Simulation summary

Cs2NaPrF6 (Fm-3m, no. 225); r²SCAN shifted to the HSE06 gap; direct absorption edge (α = 10 μm⁻¹) 9.51 eV; α_dir(589 nm) 0.00 per μm; ideal solar cell efficiency for a 0.5 μm thick absorber with direct absorption only 0.0 %
K2TaSbO6 (Fm-3m); r²SCAN shifted to the HSE06 gap; direct absorption edge (α = 10 μm⁻¹) 5.79 eV; α_dir(589 nm) 0.00 per μm; ideal solar cell efficiency for a 0.5 μm thick absorber with direct absorption only 0.0 %
BiZrCl2 (P-1, no. 2); r²SCAN+rVV10 shifted to the HSE06 gap; direct absorption edge (α = 10 μm⁻¹) 1.38 eV; ideal solar cell efficiency for a 0.5 μm thick absorber with direct absorption only 22.8 %
NaTl2CrF6 (Fm-3m, no. 225); r²SCAN+U shifted to the HSE06 gap; direct absorption edge (α = 10 μm⁻¹) 6.37 eV; α_dir(589 nm) 0.00 per μm; ideal solar cell efficiency for a 0.5 μm thick absorber with direct absorption only 0.0 %
CaGeF6 (Fm-3m, no. 225); r²SCAN shifted to the HSE06 gap; direct absorption edge (α = 10 μm⁻¹) 9.84 eV; α_dir(589 nm) 0.00 per μm; ideal solar cell efficiency for a 0.5 μm thick absorber with direct absorption only 0.0 %
NaI (Fm-3m); r²SCAN+rVV10 shifted to the HSE06 gap; direct absorption edge (α = 10 μm⁻¹) 5.68 eV; α_dir(589 nm) 0.00 per μm; ideal solar cell efficiency for a 0.5 μm thick absorber with direct absorption only 0.0 %
Ba2CaSeO6 (Fm-3m, no. 225); r²SCAN shifted to the HSE06 gap; direct absorption edge (α = 10 μm⁻¹) 5.64 eV; α_dir(589 nm) 0.00 per μm; ideal solar cell efficiency for a 0.5 μm thick absorber with direct absorption only 0.0 %